Q: What does r2SCAN meta-GGA give for Tm₃Ru (space group Pnma)?
A: The compression modulus is 70 GPa.